Computed values

We ran r2SCAN on Ba₂Sb₂O₇ [Imma, no. 74] (T = 300 K) and found that its κL along a in a single 100 nm grain is 2.4 W/mK, its κL along b in a single 100 nm grain is 2.5 W/mK and its phonon thermal conductivity in the c direction inside one 100 nm grain is 2.0 W/mK.

When a bismuth-on-neodymium antisite defect in NdBi₂O₄I [P4/mmm, no. 123] is calculated with HSE06 (remark: further charges may be stable; 4f levels left out), the charge-state transition level (0/2+) referenced to the VBM is 0.02 eV and the charge-state transition level (0/2+) under the CBM is 2.02 eV.

We ran r2SCAN on Ga₄Al₂P₃As₃ [P4̄m2, no. 115] (uniaxially strained by +4.5% along [100], zero transverse strain) and found that its static dielectric constant ε0 is 12.

We ran r²SCAN+U on Lu₂MoO₆ [C2/c, no. 15] and found that its formation energy is -3.1 eV atom⁻¹.

When TiRh₂Ge [I4/mmm, no. 139] is calculated with WC, the calculated Eg is 0.0 eV.

We ran r2SCAN on Zr2VAu [P4/mmm] and found that its absorption cross section per particle volume (C_abs/V) for a small sphere immersed in water, 400 to 700 nm is 13 μm²/μm³ and its absorption cross section per particle volume (C_abs/V) for a small sphere immersed in water, 700 to 1350 nm is 5.7 μm²/μm³.

We ran r2SCAN on gallium-site scandium paired with a gallium interstitial in wurtzite GaN [P6₃mc, no. 186] (remark: Sc_Ga–Ga_i(+3) has rearranged away from the named sites) and found that its pairing energy for Sc(Ga)× + Gaᵢ••• ⇌ (Sc(Ga)-Gaᵢ)••• (energy cost of separating the pair) is 1.39 eV.

We ran r²SCAN+rVV10 on HfCl₃ [P6₃/mcm, no. 193] and found that its unscreened Drude plasma energy is 2.93 eV, its minimum Drude plasma frequency over polarization directions is 0.34 eV, its energy of the lowest-lying plasmon is 2.57 eV, its onset of interband transitions is 0.52 eV, its transparency window width above the plasmon energy is 2.95 eV and its solar absorptance αs (opaque) is 68 %.

We ran r²SCAN+rVV10 on CsLiBr2 [P4/nmm] and found that its C11 is 29.3 GPa, its C12 is 24.2 GPa, its C13 is 5.0 GPa, its C33 is 37.8 GPa, its C44 is 3.8 GPa and its C66 is 22.3 GPa.

When SrCu₂BSe₄ [I4̄2m, no. 121] is calculated with r2SCAN, the CIE 1976 lightness is 48, the CIELAB a* is 1, the b* value is -12 and the chroma C* is 12.

We ran HSEsol on Pd₃Se₂ [R32, no. 155] (P = 5 GPa) and found that its density of states within about 0.2 eV of the Fermi energy is 0.267 states/eV per atom.

When TiMoGaC [P6̄m2, no. 187] is calculated with r2SCAN, the calculated Eg is 0.0 eV.

When CsBa₂US₅ [Immm, no. 71] is calculated with r²SCAN+rVV10, the net spin moment is 0.0 μ_B/atom.

When hexagonal GeSb₄Te₇ is calculated with r²SCAN+rVV10 shifted to the HSE06 gap, the calculated offset of the absorption onset above the band gap is 0.10 eV, the direct optical absorption onset E_onset at 10 μm⁻¹ is 1.00 eV, the direct absorption coefficient at 589 nm is 120 per μm and the ideal solar cell efficiency for a 0.5 μm thick absorber with direct absorption only is 14.3 %.

When GdV₂O₄ [C2, no. 5] is calculated with r²SCAN+U, the largest magnetic moment from the spin density integrated over an atomic sphere is 6.83 μ_B and the relative energy of the lowest-lying non-altermagnetic spin structure (lowest altermagnet taken as zero) is -0.2 meV per magnetic atom.

When C11b MoGe₂ is calculated with r²SCAN+rVV10, the shear modulus is 155 GPa and the elastic modulus (E) is 363 GPa.

We ran r2SCAN on ErP [Fm3̄m, no. 225] and found that its absorptive part of the interband relative permittivity at 3 eV is 8.8 and its absorptive part of the interband relative permittivity at 5 eV is 8.9.

We ran r²SCAN+rVV10 on a-Hf₂₁.₄Lu₆.₅Zr₃.₄Ta₂.₇O₆₆ (remark: a learned potential made the glass) and found that its volumetric mass density is 8.837 g/cm3, its elastic modulus (E) is 128.821 GPa, its mean coordination of the cations is 6.281, its mean bond length is 2.121 Å and its energy of formation is -3.667 eV atom⁻¹.

When La₄GeTe₃ [I4/mmm, no. 139] is calculated with r²SCAN+rVV10, the absorptive part of the interband relative permittivity at 3 eV is 5.7 and the absorptive part of the interband relative permittivity at 5 eV is 10.

We ran r2SCAN on RhPSe [P2₁/c, no. 14] and found that its C44 is 80.4 GPa, its C55 is 60.4 GPa, its C66 is 88.6 GPa, its C15 is 12.5 GPa, its C25 is -1.9 GPa and its C35 is -14.7 GPa.

We ran r²SCAN+U on Ba3U2O7 [C2] and found that its energy above the ground-state hull is 42 meV atom⁻¹ and its ρ_calc is 7.41 g/cm3.

When Li₃Mg₂UO₆ [C2/m, no. 12] is calculated with r²SCAN+U, the calculated Eg is 2.8 eV.

When I-42d CdSnAs2(110) on I-42d CuGaTe2(110) is calculated with r²SCAN+rVV10, the work of separation W_sep is 1.18 J/m^2, the minimum distance across the interface is 2.35 Å and the potential energy step across the interfacial dipole layer is 0.02 eV.

We ran r2SCAN on SrS [Pm3̄m, no. 221] and found that its splitting of the top two valence bands is 2.17 eV.

When SiO2 (amorphous, fused quartz) is measured, the refractive index is 1.46 (visible). When SiO2 (α-quartz, P3121) is measured, the exciton binding energy is 0.6 eV (single crystal, approximate, absorption edge minus first exciton peak). We ran HSE06+BSE on SiO₂ [P2₁2₁2₁, no. 19] and found that its EB of the lowest-lying direct exciton is 1.276 eV and its BSE refractive index at 589 nm is 1.557.

When CaSnSeS [Pmm2, no. 25] is calculated with r²SCAN+SOC (remark: The undoped crystal's own electrons and holes change the coefficient by 10 μV/K or more up to 10¹⁸ per cm³ at 300 K, up to 10¹⁹ at 600 K and up to 10¹⁹ at 900 K, and the second set's often at heavier doping and lower temperature too. Those values hang on the gap, and on giving electrons and holes the same relaxation time. r2SCAN usually makes a gap too narrow. HSE06 gives these bands a gap of 0.13 eV), the intrinsic Seebeck coefficient at 300 K with DOS scattering is 68 μV/K, the intrinsic Seebeck coefficient at 600 K with DOS scattering is 45 μV/K and the intrinsic Seebeck coefficient at 900 K with DOS scattering is 41 μV/K.

When TiNbMo₆ [Amm2, no. 38] is calculated with r2SCAN, the bulk modulus B is 239 GPa.

We ran r2SCAN on LaCu₂GeP [P4/nmm, no. 129] and found that its shear modulus is 57.3 GPa, its elastic modulus (E) is 146 GPa, its Poisson's ratio (μ) is 0.28, its ρ_calc is 7.13 g/cm3, its K is 109 GPa and its universal anisotropy index (5G_V/GR + KV/KR − 6) is 0.06.

When Fr₂KYF₆ [Fm3̄m, no. 225] is calculated with r2SCAN, the electron density-of-states effective mass is 0.42 m_0, the effective density of states at the conduction band edge at 300 K is 6.9e+18 cm^-3, the energy of the next conduction band above the lowest one is 1.63 eV, the hole eff. mass is 20 m_0, the density of states effective mass of holes is 48 m_0 and the effective density of states in the valence band at 300 K is 8.3e+21 cm^-3.

We ran r2SCAN on the 99Ru Mössbauer spectrum of Ca2RuRh3Si4 [P-4m2] and found that its δIS (Ru, rel. to Ru metal) is -0.32 mm/s, its nuclear quadrupole coupling constant of ruthenium is 0.34 mm/s, its Vzz(Ru) is 4.36 ×10²¹ V/m² and its Ru quadrupolar asymmetry parameter ηQ is 0.00.

When Ag₃BiS₃ [R3c, no. 161] is calculated with r²SCAN shifted to the HSE06 gap+SOC, the calculated offset of the absorption onset above the band gap is 0.72 eV, the direct optical absorption onset E_onset at 10 μm⁻¹ is 2.42 eV, the direct absorption coefficient at 589 nm is 1.9 per μm and the ideal solar cell efficiency for a 0.5 μm thick absorber with direct absorption only is 14.1 %.

We ran r²SCAN+D3(BJ)-ATM on MoPt₃Zn₂ [P4/mmm, no. 123] and found that its calculated Eg is 0.0 eV.